formula; space group; system; functional; remark; result
Th-Ru compound ThRu; No. 63; -; PBEsol + SOC; -; "SC gap 0.017 meV; London length λL 63 nm; coherence length in the superconducting state 3800 nm; γ (with electron-phonon mass enhancement) 4.2 mJ/(K² mol of formula units); N(EF) for both spins 0.64 per eV per atom; intraband plasma frequency Ωp 3.7 eV"
LaBiAl2O6; Imm2; -; r2SCAN meta-GGA; -; "high-frequency edge of the phonon DOS 769 cm-1; highest Γ-point LO phonon wavenumber 769 cm-1; average phonon frequency 366 cm-1; equivalent Debye temperature for the first phonon frequency moment 702 K; maximum phonon gap width Δω_max 0 cm-1; energy of zero-point lattice vibrations 68.0 meV/atom"
junction between LaScO3 and SrSnO3 on LaScO3(001); -; -; a dielectric-dependent hybrid + SOC; -; "valence-band edge of LaScO3 above that of SrSnO3 0.590 eV; calculated bandgap of LaScO3 6.168 eV; calculated bandgap of SrSnO3 4.255 eV"
LiCuThS3; Cmcm; -; HSE06 hybrid DFT; -; "calculated minimum direct band gap 2.76 eV; calculated band gap in the presence of spin-orbit coupling 2.59 eV; calculated SOC-corrected minimum direct gap 2.76 eV"
calcium manganese fluoride CaMnF6; No. 148; +1.5% (0001) biaxial strain; optB88-vdW+U+SOC; -; magnetic moment per atom 0.4 μB/atom
zinc indium antimonide Zn2InSb2; No. 139; -; DFT-LDA; -; V/N 23 Å3/atom
orthorhombic cadmium diphosphide; -; ε_biax = +2.4% in the (001) plane, all other strains zero; GGA-PBEsol; -; lowest zone-center optical phonon frequency (negative if imaginary) 56.87 cm-1
zirconium nickel arsenide ZrNi5As; No. 123; Sn on the As site (Sn_As), substitution level 1/4; MS0; doubtful: it includes the strain energy of another functional's geometry; energy of substitution 1.1 eV
Sr-Pt-Ag-In compound Sr2Pt3AgIn4; No. 115; -; r2SCAN meta-GGA; -; "C_abs/V of a small sphere in water (400–700 nm) 30 μm²/μm³; C_abs/V of a small sphere in water (700–1350 nm) 5.2 μm²/μm³"
ZrOTe; No. 129; -; HSE06 + SOC; -; "S_undoped(600 K) with DOS scattering 831 uV/K; S_undoped(900 K) with DOS scattering 557 uV/K"
V-W-Mo compound VW4Mo; No. 164; -; r2SCAN meta-GGA; -; "V 3d orbital occupancy per atom 3.8; occupied V 3d band center relative to the Fermi level -1.94 eV; W 5d orbital occupancy per atom 4.9; occupied W 5d band center relative to the Fermi level -2.91 eV; Mo 4d orbital occupancy per atom 5.3; occupied Mo 4d band center relative to the Fermi level -2.85 eV"
zirconium silicate (ZrSiO4); -; H hopping between interstitial positions, zircon-type, +1 charge state; HSE06 hybrid DFT; this method missed its lab check; ΔEm ([0 0 1] direction) 0.39 eV
V3AsTe3; No. 176; -; r2SCAN meta-GGA; -; "F_vib including zero-point energy at 50 K 30 meV/atom; F_vib including zero-point energy at 100 K 26 meV/atom; F_vib including zero-point energy at 200 K 7 meV/atom; F_vib including zero-point energy at 298 K -23 meV/atom; F_vib including zero-point energy at 600 K -159 meV/atom; F_vib including zero-point energy at 1000 K -398 meV/atom"
Ba2Ca2SbTe2Cl; No. 139; -; GGA-PBEsol; doubtful; CBM effective mass 0.36 mₑ
Mo-Cr compound MoCr4; No. 87; -; r²SCAN + SOC; -; "magnetocrystalline anisotropy constant 0.12 MJ/m³; magnetic anisotropy energy (MAE) 0.013 meV per magnetic atom"
barium zinc copper fluoride Ba4ZnCuF12; No. 12; -; GGA-PBEsol; -; V/N 15 Å3/atom
indium gallium aluminum phosphide In3Ga2Al2P7; No. 119; same cell size and shape as In3Ga2Al2As7; HSE06 hybrid DFT; -; calculated VBM–CBM gap 1.5 eV
CaMg3O4; Pmmm; electrons; r²SCAN + SOC; -; "maximum PF/τ at room temperature 2.5 ×10¹⁰ W/(m K² s); maximum PF/τ at 600 K 6.9 ×10¹⁰ W/(m K² s); maximum PF/τ at 900 K 12 ×10¹⁰ W/(m K² s)"
PtAuAg2; C2/m; (010) surface, 8.5 Å film; HSE06 hybrid DFT; -; calculated VBM–CBM gap 0.0 eV
Sc4Pt2AgGa; R-3m; -; r2SCAN meta-GGA; -; "average Bader volume per Sc atom 10.9 Å3; average Bader volume per Pt atom 29.4 Å3; average Bader volume per Ag atom 22.9 Å3; average Bader volume per Ga atom 22.1 Å3"
RbSbO(OH)4; No. 2; -; r2SCAN meta-GGA; -; "Rb 4p orbital occupancy per atom 6.0; DOS-weighted average of E − E_VBM over occupied Rb 4p states -8.00 eV; Sb 5s orbital occupancy per atom 0.7; DOS-weighted average of E − E_VBM over occupied Sb 5s states -7.88 eV; Sb 5p orbital occupancy per atom 1.1; DOS-weighted average of E − E_VBM over occupied Sb 5p states -4.28 eV"
Ni-Pt-Cu compound NiPt6Cu; No. 123; -; r2SCAN meta-GGA; -; ρλ product along the least favorable axis 8.93 ×10⁻¹⁶ Ω m²
a-ZrO2; -; O self-interstitial (O_i), site-averaged; HSE06 hybrid DFT; "this method failed its lab check; a learned potential made the glass"; "(+1/0) level relative to the valence band maximum 1.28 eV; (+1/0) level's depth below the conduction band minimum 3.93 eV; (0/-1) level relative to the valence band maximum 2.41 eV; (0/-1) level's depth below the conduction band minimum 2.80 eV; (-1/-2) level relative to the valence band maximum 1.43 eV; (-1/-2) level's depth below the conduction band minimum 3.78 eV"
La-Zn-Al compound La3Zn4Al4; No. 71; -; r2SCAN meta-GGA; -; "La 5d orbital occupancy per atom 2.4; occupied La 5d band center relative to the Fermi level -1.79 eV; La 4f orbital occupancy per atom 0.1; occupied La 4f band center relative to the Fermi level -1.32 eV; Zn 3d orbital occupancy per atom 9.9; occupied Zn 3d band center relative to the Fermi level -7.33 eV"
hafnium indium nitride Hf3InN; No. 221; same cell size and shape as Ti3InN; HISS; without LO-TO splitting; highest phonon wavenumber at q = 0 (without LO–TO splitting) 685 cm-1
Pb2ZnO2Cl2; C2/m; -; r²SCAN+rVV10; -; V/N 20 Å3/atom
scandium iodide (ScI3); No. 148; -; r²SCAN+rVV10; -; "Sc 3d orbital occupancy per atom 1.6; I 5p orbital occupancy per atom 5.3; DOS-weighted average of E − E_VBM over occupied I 5p states -1.67 eV"
In2SeS; P-6m2; -; PBE0@PBE; -; calculated minimum direct band gap 1.930 eV
junction between InxGa1−xP (x = 0.75) and InxAl1−xP (x = 0.5625) on GaAs0.875Sb0.125(001); -; -; HSE06 + SOC; -; "conduction-band edge of In0.5625Al0.4375P above that of In0.75Ga0.25P 0.300 eV; valence-band edge of In0.75Ga0.25P above that of In0.5625Al0.4375P 0.281 eV; calculated bandgap of In0.75Ga0.25P 1.593 eV; calculated bandgap of In0.5625Al0.4375P 2.174 eV"
InGaZnO4; P2/m; Zn on Ga's site next to a vacancy of Ga, an ordered alloy; HSE06 hybrid DFT; "Zn_Ga–v_Ga(-4) may not be converged; v_Ga can rearrange into a lower defect"; pair binding energy (energy released on pairing) for EF at the CBM -1.22 eV
Ru-Pd-Al compound RuPdAl2; No. 123; -; DFT-LDA; doubtful: the cell and its end members may not have kept one structure; enthalpy of mixing ΔH_mix from the Pm-3m end members PdAl and RuAl -89.26 meV/atom
Hf2Si/AlGaN2(10-10) stack; -; -; r²SCAN with HSE06 band edges; this method failed its lab check; "n-type Schottky barrier height 1.40 eV; p-type Schottky barrier height 2.79 eV"